We ran DFT-HSE06 on RuMo$_2$Te$_4$ [No. 2] and found that its volume of the unit cell (14 atoms) is 356.1 Å³ and its volume per atom is 25.43 Å³.
When Cd$_5$S$_3$Te$_2$ [No. 44] is calculated with DFT-PBEsol, the volume of the unit cell (20 atoms) is 561.6 Å³.
We ran DFT-r2SCAN on Ta$_2$Zr$_2$SiGe [No. 74] and found that its volume of the unit cell is 441.1 Å³ and its number of formula units Z is 4.
We ran DFT-r2SCAN on Sc$_2$Cu$_2$STe$_3$ [No. 5] and found that its volume of the unit cell is 374.2 Å³ and its number of formula units Z is 2.
We ran SevenNet-l3i5 (machine-learned potential) on Sr2Ti2O5 [P4/mmm] and found that its volume of the unit cell (Z = 1) is 120.9 Å³ and its volume per atom is 13.43 Å³.
When Cu$_3$NiNbTi$_3$ [No. 25] is calculated with DFT-PBEsol, the volume of the unit cell is 110.9 Å³ and the number of formula units Z is 1.
When SnY$_2$Te [No. 123] is calculated with r2SCAN+rVV10, the volume of the unit cell (4 atoms) is 117.8 Å³ and the volume per atom is 29.46 Å³.
When AgNi$_3$Mg$_4$Sb$_4$ [No. 215] is calculated with PET-OMAD-S (machine-learned potential), the volume of the unit cell is 229.8 Å³ and the number of formula units Z is 1.
When ZrCu [No. 166] is calculated with SevenNet-0 (machine-learned potential), the volume of the unit cell (hexagonal axes, Z = 3) is 105.2 Å³.
We ran DFT (LDA) on Ta$_2$O$_5$ (tantala) [No. 12] and found that its volume of the unit cell (14 atoms) is 184.6 Å³.
When SrAs [P-62m] is calculated with PET-OMat-S (machine-learned potential), the volume of the unit cell (Z = 6) is 378.1 Å³.
When SnSr$_4$As$_4$ [No. 218] is calculated with r2SCAN+rVV10, the volume of the unit cell (72 atoms) is 2203 Å³.